When NiCuAl2 (I-4m2) is calculated with EAM (force field) (remark: doubtful: it relaxed to a cell whose proportions differ from the given one's by over 8%; without LO-TO splitting), the top zone-centre optical mode is 304 cm-1. We ran PBEsol on Cd$_{2}$Zn$_{3}$Te$_{5}$ (I$\bar{4}$m2) (keeping the Mg$_{2}$Zn$_{3}$Te$_{5}$ lattice) (remark: without LO-TO splitting) and found that its top zone-centre optical mode is 193 cm-1.